Simulation summary

Calculations on Pt3Ag2 (space group R-3m) with r2SCAN+rVV10 yield a bulk modulus of 208 GPa.
With r2SCAN+U, we obtain for Sr4Ti3TaO12 (space group Im-3m) a bulk modulus of 185 GPa.
Calculations on LiPd2Al (space group I4/mmm) with r²SCAN yield a bulk modulus of 133 GPa.
With r²SCAN, we obtain for Sc3Pd2Zn (space group P4/mmm) a bulk modulus of 106 GPa.
With MACE-MPA-0 (machine-learned potential), we obtain for ScPt2Si2 (space group C2/m) a bulk modulus of 169 GPa.
With r²SCAN, we obtain for Y15C19 (space group P4/mnc) a bulk modulus of 118 GPa.
Calculations on Ta3WB3 (space group R3m) with MACE-MPA-0 (machine-learned potential) yield a bulk modulus of 248 GPa.
With SevenNet-0 (machine-learned potential), we obtain for Fe3Al2B2 (space group Cmmm) a bulk modulus of 239 GPa.
With HSE, we obtain for TiRh2Al5 (space group P2/m) a bulk modulus of 150 GPa.
With r2SCAN+U, we obtain for Ca2VO3 (space group P-3m1) a bulk modulus of 137 GPa.
Calculations on ZrTa2B6 (space group P6/mmm) with r²SCAN yield a bulk modulus of 289 GPa.
With PET-OMat-S (machine-learned potential), we obtain for CdZnGe2Sb4 (space group I-4) a bulk modulus of 41 GPa.
Calculations on TlBiO2 (space group C2/c) with r²SCAN yield a bulk modulus of 19 GPa.
With PET-OMat-S (machine-learned potential), we obtain for La2AgCu3 (space group Pmm2) a bulk modulus of 62 GPa.
Calculations on TlSiTe2 (space group I-42m) with r2SCAN+rVV10 yield a bulk modulus of 15 GPa.
Calculations on ZrAg2Ga (space group I4/mmm) with PET-OMAD-S (machine-learned potential) yield a bulk modulus of 102 GPa.